Calculated properties

Task: estimate the r²SCAN+SOC result for HfV2Ga4 (I4/mmm, #139).
Answer: formation enthalpy -0.42 eV/atom

Task: estimate the r²SCAN result for NbV5Mn6 (Cmmm, #65).
Answer: formation enthalpy -0.16 eV/atom

Task: estimate the r²SCAN result for NdMg3 (Fm-3m, #225).
Answer: formation enthalpy -0.15 eV/atom

Q: What does r²SCAN give for YSc6Se8 (Fm-3m, #225)?
A: The formation enthalpy is -1.92 eV/atom.

Task: estimate the r²SCAN+rVV10 result for YAuTe2 (Amm2, #38).
Answer: formation enthalpy -1.03 eV/atom

Q: What does r²SCAN+U+rVV10 give for CoSn2O2F3 (Pc, #7)?
A: The formation enthalpy is -2.03 eV/atom.

Q: What does r²SCAN give for MgNi5Be4 (P4/mmm, #123)?
A: The formation enthalpy is -0.38 eV/atom.

Task: estimate the HSE06 result for Sr8BaLaZn2 (I4/mmm).
Answer: formation enthalpy 0.03 eV/atom